| Crystal | Symmetry | System | Functional | Lattice thermal conductivity along c at 300 K by the Boltzmann equation in r2SCAN+U [W/(m K)] | experiment |
|---|---|---|---|---|---|
| vanadium pentoxide | P4/n, tetragonal | temperature: 300 | r²SCAN+U+rVV10 | 2.25 | V2O5 (Pmmn): thermal conductivity = 4.4 W/(m K) (298 K) |